{"formula": "tetragonal RhThSiH", "sg": "P4/nmm, No. 129", "xc": "r2SCAN meta-GGA", "colour CIELAB (L*)": 74, "colour CIELAB (a*)": 0.00, "colour CIELAB (b*)": 0.00, "colour CIELAB (C*)": 1}
{"formula": "HfTi2Zn3", "sg": "P-3m1", "xc": "r2SCAN meta-GGA", "colour CIELAB (L*)": 78, "colour CIELAB (a*)": 0.00, "colour CIELAB (b*)": 6, "colour CIELAB (C*)": 6}
{"formula": "orthorhombic AgSe₂", "sg": "Pnnm, No. 58", "xc": "r2SCAN meta-GGA", "colour CIELAB (L*)": 49, "colour CIELAB (a*)": 0.00, "colour CIELAB (b*)": -8, "colour CIELAB (C*)": 8}
{"formula": "tetragonal In₂YSr", "sg": "P4/mmm, No. 123", "xc": "r2SCAN meta-GGA", "colour CIELAB (L*)": 83, "colour CIELAB (a*)": -1, "colour CIELAB (b*)": -3, "colour CIELAB (C*)": 4}
{"formula": "La2Zn3GaGe4", "sg": "P-4m2", "xc": "r2SCAN meta-GGA", "colour CIELAB (L*)": 83, "colour CIELAB (a*)": -1, "colour CIELAB (b*)": 2, "colour CIELAB (C*)": 2}
{"formula": "hexagonal Sn₂Zn₃Rh₂", "sg": "P6₃/mmc, No. 194", "xc": "r2SCAN meta-GGA", "colour CIELAB (L*)": 73, "colour CIELAB (a*)": -1, "colour CIELAB (b*)": -1, "colour CIELAB (C*)": 2}
{"formula": "TbTl3", "sg": "Pm-3m", "xc": "r2SCAN meta-GGA", "colour CIELAB (L*)": 88, "colour CIELAB (a*)": 0.00, "colour CIELAB (b*)": 6, "colour CIELAB (C*)": 6}
{"formula": "monoclinic Au₃AgCu", "sg": "C2/m, No. 12", "xc": "r2SCAN meta-GGA", "colour CIELAB (L*)": 85, "colour CIELAB (a*)": 2, "colour CIELAB (b*)": 11, "colour CIELAB (C*)": 11}
{"formula": "Cu5Ga3", "sg": "Cmmm", "xc": "r2SCAN meta-GGA", "colour CIELAB (L*)": 90, "colour CIELAB (a*)": -3, "colour CIELAB (b*)": 10, "colour CIELAB (C*)": 10}
{"formula": "rhombohedral Ni₃Zr", "sg": "R3̄m, No. 166", "xc": "r2SCAN meta-GGA", "colour CIELAB (L*)": 83, "colour CIELAB (a*)": -2, "colour CIELAB (b*)": -2, "colour CIELAB (C*)": 3}
{"formula": "tetragonal Pt₃Rh", "sg": "P4/mmm, No. 123", "xc": "r2SCAN meta-GGA", "colour CIELAB (L*)": 90, "colour CIELAB (a*)": 0.00, "colour CIELAB (b*)": 3, "colour CIELAB (C*)": 3}
{"formula": "tetragonal BiSnIn₁₄", "sg": "P4/mmm, No. 123", "xc": "r2SCAN meta-GGA", "colour CIELAB (L*)": 95, "colour CIELAB (a*)": 0.00, "colour CIELAB (b*)": 0.00, "colour CIELAB (C*)": 0.00}
{"formula": "tetragonal GaZn₂Y₃", "sg": "P4/mmm, No. 123", "xc": "r2SCAN meta-GGA", "colour CIELAB (L*)": 78, "colour CIELAB (a*)": 0.00, "colour CIELAB (b*)": 0.00, "colour CIELAB (C*)": 0.00}
{"formula": "CrFeAl", "sg": "I4mm", "xc": "r2SCAN meta-GGA", "colour CIELAB (L*)": 79, "colour CIELAB (a*)": -1, "colour CIELAB (b*)": 3, "colour CIELAB (C*)": 3}
{"formula": "orthorhombic CuIr₂La₂", "sg": "Immm, No. 71", "xc": "r2SCAN meta-GGA", "colour CIELAB (L*)": 75, "colour CIELAB (a*)": 2, "colour CIELAB (b*)": 0.00, "colour CIELAB (C*)": 2}
{"formula": "monoclinic NiMg₈Li₂", "sg": "C2/m, No. 12", "xc": "r2SCAN meta-GGA", "colour CIELAB (L*)": 91, "colour CIELAB (a*)": -1, "colour CIELAB (b*)": 0.00, "colour CIELAB (C*)": 1}
{"formula": "hexagonal AlTiHf", "sg": "P6₃/mmc, No. 194", "xc": "r2SCAN meta-GGA", "colour CIELAB (L*)": 77, "colour CIELAB (a*)": 0.00, "colour CIELAB (b*)": 1, "colour CIELAB (C*)": 1}
{"formula": "monoclinic PtPd₄Y", "sg": "C2/m, No. 12", "xc": "r2SCAN meta-GGA", "colour CIELAB (L*)": 81, "colour CIELAB (a*)": -2, "colour CIELAB (b*)": 5, "colour CIELAB (C*)": 5}
{"formula": "Ba6Pt2P", "sg": "C2/m", "xc": "r²SCAN+rVV10", "colour CIELAB (L*)": 58, "colour CIELAB (a*)": 7, "colour CIELAB (b*)": 12, "colour CIELAB (C*)": 14}
{"formula": "hexagonal Au₆Y₂Si₃", "sg": "P6̄2m, No. 189", "xc": "r2SCAN meta-GGA", "colour CIELAB (L*)": 75, "colour CIELAB (a*)": 7, "colour CIELAB (b*)": 10, "colour CIELAB (C*)": 12}
{"formula": "B2 cobalt monoaluminide", "xc": "r2SCAN meta-GGA", "colour CIELAB (L*)": 76, "colour CIELAB (a*)": -1, "colour CIELAB (b*)": 9, "colour CIELAB (C*)": 9}
{"formula": "SmCuCd", "sg": "P-62m", "xc": "r2SCAN meta-GGA", "colour CIELAB (L*)": 80, "colour CIELAB (a*)": -5, "colour CIELAB (b*)": 3, "colour CIELAB (C*)": 6}
{"formula": "Ag6Zn4Al", "sg": "Cmcm", "xc": "r2SCAN meta-GGA", "colour CIELAB (L*)": 91, "colour CIELAB (a*)": 1, "colour CIELAB (b*)": 5, "colour CIELAB (C*)": 5}
{"formula": "tetragonal FeAcPH", "sg": "P4/nmm, No. 129", "xc": "r2SCAN meta-GGA", "colour CIELAB (L*)": 68, "colour CIELAB (a*)": 0.00, "colour CIELAB (b*)": 5, "colour CIELAB (C*)": 5}